Calculated properties

The (110) surface of CaSc4Ni5 (P4/mmm) (9.0 Å film) was studied in LDA, where its electronic DOS in a window of about ±0.2 eV centered on the Fermi energy equals 0.671 states/eV per atom. Mo₃NP (Cmcm) was studied in BEEF-vdW, where its electronic DOS in a window of about ±0.2 eV centered on the Fermi energy equals 0.758 states/eV per atom. LaGe₄C₄ (P-6m2) was studied in PBEsol, where its electronic DOS in a window of about ±0.2 eV centered on the Fermi energy equals 0.381 states/eV per atom. PtAuAg2 (Pmm2) was studied in r2SCAN, where its electronic DOS in a window of about ±0.2 eV centered on the Fermi energy equals 0.321 states/eV per atom and its average band velocity magnitude at EF equals 8.673 10⁵ m/s. Within HSE06, Hf₂Cu₂SnSiAs₂ (P-4m2) is found to have an electronic DOS in a window of about ±0.2 eV centered on the Fermi energy of 0.108 states/eV per atom. Within mTASK, Zr2GeC MAX phase (P63/mmc) (+2.25% biaxial strain in the (0001) plane, other dimensions held) is found to have an electronic DOS in a window of about ±0.2 eV centered on the Fermi energy of 0.356 states/eV per atom. Ti2S (P63/mmc) was studied in TM, where its electronic DOS in a window of about ±0.2 eV centered on the Fermi energy equals 0.693 states/eV per atom. Within LDA (VWN), AgCuBi (I4mm) is found to have an electronic DOS in a window of about ±0.2 eV centered on the Fermi energy of 0.285 states/eV per atom and an average band velocity magnitude at EF of 10.76 10⁵ m/s. Within r2SCAN, AgSn₂Te₃ (Immm) (+2% uniaxial strain along [010]) is found to have an electronic DOS in a window of about ±0.2 eV centered on the Fermi energy of 0.377 states/eV per atom, an E_strained − E_unstrained of 3.291 meV/atom and a tension-positive uniaxial stress of 1.672 GPa. Within r2SCAN, Cr₇Ge (Pm-3) (+2% biaxial strain in the (111) plane, other dimensions held) is found to have an electronic DOS in a window of about ±0.2 eV centered on the Fermi energy of 0.775 states/eV per atom, an E_strained − E_unstrained of 15.72 meV/atom and a half-trace of the in-plane stress tensor (compression negative) of 10.34 GPa. Within PBEsol, FePd₈ (I4/mmm) (on the lattice of FeCo8) is found to have an electronic DOS in a window of about ±0.2 eV centered on the Fermi energy of 0.843 states/eV per atom, a spin polarization near EF of -3.47 % and a maximum spin magnetic moment on a single atom of 2.817 μB. Within PBEsol, Hf₂Cu₂GeSiAs₂ (P-4m2) is found to have an electronic DOS in a window of about ±0.2 eV centered on the Fermi energy of 0.163 states/eV per atom, a polycrystalline shear modulus in the Voigt-Reuss-Hill approximation of 80.38 GPa, an aggregate Young's modulus Y (VRH) of 202.0 GPa, a second-order elastic constant C11 of 251.4 GPa, a second-order elastic constant C12 of 93.09 GPa and a second-order elastic constant C13 of 93.35 GPa. Within PBEsol, TaAg (Pm-3m) (on the lattice of TaRu) is found to have an electronic DOS in a window of about ±0.2 eV centered on the Fermi energy of 0.655 states/eV per atom and an average band velocity magnitude at EF of 3.616 10⁵ m/s. Within r2SCAN+SOC, the (001) surface of AgInBi (Immm) (11.7 Å film) (remark: doubtful) is found to have an electronic DOS in a window of about ±0.2 eV centered on the Fermi energy of 0.422 states/eV per atom. Within PBEsol, SrAgSi (P6₃/mmc) is found to have an electronic DOS in a window of about ±0.2 eV centered on the Fermi energy of 0.860 states/eV per atom, a polycrystalline shear modulus in the Voigt-Reuss-Hill approximation of 26.06 GPa, an aggregate Young's modulus Y (VRH) of 67.89 GPa, a second-order elastic constant C11 of 108.7 GPa, a second-order elastic constant C12 of 61.08 GPa and a second-order elastic constant C13 of 33.99 GPa. Zr₂Ir₂Cu (C2/c) was studied in PBEsol, where its electronic DOS in a window of about ±0.2 eV centered on the Fermi energy equals 0.790 states/eV per atom. CrNi₂Ag (P4/mmm) was studied in N12, where its electronic DOS in a window of about ±0.2 eV centered on the Fermi energy equals 0.934 states/eV per atom and its average band velocity magnitude at EF equals 3.177 10⁵ m/s. Within PBEsol+SOC, B2 MoW is found to have an electronic DOS in a window of about ±0.2 eV centered on the Fermi energy of 0.512 states/eV per atom. Hf₂GeN (P6₃/mmc) (+1.2% biaxial strain in the (0001) plane) was studied in PBEsol, where its electronic DOS in a window of about ±0.2 eV centered on the Fermi energy equals 0.358 states/eV per atom and its half-trace of the in-plane stress tensor (compression negative) equals 2.362 GPa. CrFe₂Al (F-43m) was studied in r2SCAN, where its electronic DOS in a window of about ±0.2 eV centered on the Fermi energy equals 0.870 states/eV per atom, its average band velocity magnitude at EF equals 1.994 10⁵ m/s, its spin polarization near EF equals 29.13 %, its polycrystalline shear modulus in the Voigt-Reuss-Hill approximation equals 75.28 GPa, its aggregate Young's modulus Y (VRH) equals 186.0 GPa and its second-order elastic constant C11 equals 167.6 GPa. Within PBEsol, Nb₅Ni (Cmmm) is found to have an electronic DOS in a window of about ±0.2 eV centered on the Fermi energy of 0.987 states/eV per atom. Within r2SCAN+SOC, Sn5SSe3Te (R3m) (on the lattice of Ge5SSe3Te) is found to have an electronic DOS in a window of about ±0.2 eV centered on the Fermi energy of 0.161 states/eV per atom. Within BEEF-vdW, TiIrCu (Cmcm) (on the lattice of TiCoCu) is found to have an electronic DOS in a window of about ±0.2 eV centered on the Fermi energy of 0.515 states/eV per atom. Within PBEsol, Ru₄Ni (I4/m) (remark: doubtful) is found to have an electronic DOS in a window of about ±0.2 eV centered on the Fermi energy of 1.044 states/eV per atom.